PBEsol run on CoFe2Ni9 (P4/mmm) finished: magnetic moment per formula unit = 12.51 μB
rev-vdW-DF2 run on CrAs3Se6S2 (C2/m) (remark: another spin order may be lower) finished: total spin moment per formula unit = 1.46 μB
r2SCAN run on Cu2SbS4 (P-3m1) finished: magnetic moment = 0.00 μB/formula unit
PBEsol run on LaHgGa (P6_3/mmc) finished: magnetic moment per formula unit = 0.00 μB
r2SCAN+rVV10 run on MnIn3Al8Sb12 (P1) finished: magnetic moment = 4.04 μB/formula unit
r2SCAN run on B1 ScN finished: net moment per formula unit = 0.00 μB
r2SCAN run on Y4Co7Si6 (Im-3m) finished: magnetic moment = 0.49 μB/formula unit
r2SCAN run on Re4Os2Ir (Cmcm) finished: magnetic moment per formula unit = 0.00 μB
r2SCAN run on FeSi (P2_1/c) finished: total magnetic moment per formula unit = 0.00 μB
PBEsol run on NaTi2VN4 (R-3m) finished: net moment per formula unit = 0.00 μB
SOGGA run on Co2Pd3Ni2 (R3m) (remark: another spin order may be lower) finished: total spin moment per formula unit = 5.88 μB
PBE+U run on Li2MgMn3O8 (R-3m) (remark: other calculations of this phase find no net moment) finished: net magnetic moment per formula unit = 9.00 μB